DFT results

K<sub>4</sub>V<sub>7</sub>SbO<sub>20</sub> (Pm)
functional: r2SCAN+U
volume of the conventional unit cell: 470.1 Å³
number of atoms in the cell: 32

Pr<sub>3</sub>Si<sub>2</sub> (R-3)
functional: PBEsol
volume of the conventional unit cell (hexagonal axes): 1212 Å³
number of atoms in the cell: 45